D022 NbPd3 in I4/mmm, Ge substituting for Pd (site 1 of 2), 6.67% Ge by DFT (r2SCAN) => lattice constant a 3.903 Å, lattice constant c 8.036 Å, mean distance from the doped site to its 12 nearest neighbours 2.803 Å, change in volume per atom 0.236 %